DFT results

## CuNb₃O₈ in No. 14
r2SCAN results
volume of the conventional unit cell (48 atoms): 554.9 Å³

## InB₃P₂Sb₂ in No. 156
PBEsol results
volume of the conventional unit cell (Z = 1): 142.2 Å³

## CrTiVSe₄ in No. 8
r2SCAN results
volume of the conventional unit cell (Z = 2): 279.0 Å³
volume per atom: 19.93 Å³

## AuO₂F₆ in No. 2
r2SCAN+D3(BJ)-ATM results
volume of the conventional unit cell (Z = 1): 118.3 Å³
volume per atom: 13.15 Å³

## CeNi5SnSi2 in Cmcm
r2SCAN results
volume of the conventional unit cell: 537.5 Å³
number of atoms in the cell: 36

## AlGa₃O₄ in No. 5
r2SCAN+D4 results
volume of the conventional unit cell: 209.1 Å³
number of formula units Z: 2

## In₃NSb₂ in No. 156
PET-OMat-S (machine-learned potential) results
volume of the conventional unit cell (6 atoms): 174.3 Å³

## Ba₂LuAlO₅ in No. 194
HSE06 results
volume of the conventional unit cell (Z = 4): 610.2 Å³

## W₃N in No. 182
PET-OMat-S (machine-learned potential) results
volume of the conventional unit cell (8 atoms): 107.6 Å³

## Sr₆Ti₉ReO₂₆ in No. 164
r2SCAN+U results
volume of the conventional unit cell (Z = 1): 490.6 Å³
volume per atom: 11.68 Å³

## 1T-platinum disulfide
HSE06 results
remark: it relaxed far from the starting structure
volume of the conventional unit cell (Z = 1): 68.64 Å³

## YZr in No. 59
r2SCAN results
volume of the conventional unit cell (Z = 4): 222.0 Å³

## Na₂Zn₂O₃ in No. 14
r2SCAN results
volume of the conventional unit cell: 177.7 Å³
number of formula units Z: 2

## Cs₈Mg₃₂Sb₃As₂₁ in No. 99
r2SCAN results
volume of the conventional unit cell (64 atoms): 1777 Å³

## h-lutetium manganite in No. 185
vdW-DF2 results
volume of the conventional unit cell: 382.5 Å³
number of atoms in the cell: 30

## Zr₂NiPtCu₂In₂ in No. 115
r2SCAN results
volume of the conventional unit cell: 132.2 Å³
number of atoms in the cell: 8

## Zr₂Pt₆B in No. 225
HSE06 results
volume of the conventional unit cell (36 atoms): 560.9 Å³

## Cs₂PtH₃F₃ in No. 42
PET-MAD-S 1.6 (machine-learned potential) results
volume of the conventional unit cell: 704.4 Å³
number of formula units Z: 4

## BaAgZnP₂ in No. 119
r2SCAN results
volume of the conventional unit cell: 217.8 Å³
number of formula units Z: 2

## Sb₂Se₂S in No. 12
PET-OMAD-S+D3(BJ) (machine-learned potential) results
volume of the conventional unit cell (10 atoms): 239.5 Å³

## TmNi₁₀Si₂ in No. 129
PBE results
volume of the conventional unit cell: 308.1 Å³
number of atoms in the cell: 26

## orthorhombic calcium stannate
BLYP results
volume of the conventional unit cell (Z = 4): 263.6 Å³

## HfZrNi4Al2 in P-6m2
PET-OMat-S (machine-learned potential) results
volume of the conventional unit cell (8 atoms): 116.2 Å³
volume per atom: 14.52 Å³

## ferruccite (sodium fluoroborate) in No. 63
r2SCAN results
volume of the conventional unit cell: 278.9 Å³
number of atoms in the cell: 24